Computed values

LDA+U run on FeVF6 (Fm-3m), on the lattice of FeNbF6 (remark: doubtful: the cells may be in different spin or electronic states, so their differences needn't come from the stated change) finished: electronic density of states near the Fermi level (within about 0.2 eV) = 1.553 states/eV per atom, spin polarization ratio near the Fermi energy = 28.50 %
PBEsol run on PtPdCuGa (P4mm) finished: electronic density of states near the Fermi level (within about 0.2 eV) = 0.268 states/eV per atom, mean carrier speed at the Fermi energy = 8.641 10⁵ m/s, isotropic shear modulus μ (Hill approximation) = 61.47 GPa, modulus of elasticity (Hill average) = 166.9 GPa, elastic stiffness constant C11 = 284.4 GPa, elastic stiffness constant C12 = 136.8 GPa